With r²SCAN+rVV10, we obtain for amorphous Si93N7 at 2.479 g/cm³ (remark: a learned potential made the glass) a Young's modulus of 128.141 GPa, an average atomic coordination of 3.934, an average distance between bonded atoms of 2.280 Å, a formation energy relative to the pure elements of 0.147 eV per atom and a hydrostatic pressure of 2.526 GPa.
With r²SCAN+rVV10, we obtain for amorphous Si67N10H23 (2.330 g/cc) (remark: a learned potential made the glass) a Young's modulus of 103.837 GPa, an average atomic coordination of 3.867, an average distance between bonded atoms of 2.209 Å, a formation energy relative to the pure elements of 0.043 eV per atom and a hydrostatic pressure of 4.004 GPa.